H4RhY [Cmcm, #63] by PBEsol → mass per unit volume 6.12 g/cm3, total DOS at the Fermi energy 0.24 per eV per atom